First-principles data

Ru4Zr3Ge in Im-3m, no. 229 | r2SCAN meta-GGA | conventional cell volume: 259.6 Å³ | number of atoms in the cell: 16
SrCaO2 in P4/mmm, no. 123 | rigid-ion Morse (force field) | conventional cell volume: 61.35 Å³ | number of formula units Z: 1
AlPSiSe in P3m1, no. 156 | rev-vdW-DF2 | unit cell volume (Z = 1): 91.12 Å³
In2TiF8 in C2/m | r²SCAN+U+rVV10 | unit cell volume (Z = 2): 334.6 Å³
Na3In2GaO6 in P-31m, no. 162 | MACE-MPA-0 (machine-learned potential) | unit-cell volume (12 atoms): 149.5 Å³
PtCu in P4mm, no. 99 | DFT-LDA | unit-cell volume: 77.05 Å³ | number of atoms in the cell: 6
Ti2N2ClBr in Pmm2, no. 25 | PBE+D3(BJ) | unit-cell volume: 103.7 Å³ | number of formula units Z: 1 | volume per atom: 17.29 Å³
mercury tungstate in C2/c, no. 15 | r²SCAN+rVV10 | unit cell volume: 320.6 Å³ | number of formula units Z: 4 | volume per atom: 13.36 Å³